Calculated properties

monoclinic La₆CO₅ (space group C2/m)
functional: r2SCAN+D3(BJ)-ATM
conventional cell volume: 421.6 Å³
number of formula units Z: 2

monoclinic Mn₅C₂ (space group C2/c)
functional: DFT (r2SCAN)
conventional cell volume: 289.5 Å³
number of formula units Z: 4